First-principles data

According to r2SCAN+rVV10, a neutral O vacancy in α-HIO$_3$ (4a position, fractional coordinates 0.07, 0.97, 0.26, oxygen-rich environment) has a defect formation energy (no ionic relaxation) of 2.02 eV and a change in net magnetisation of 0.0 μ_B.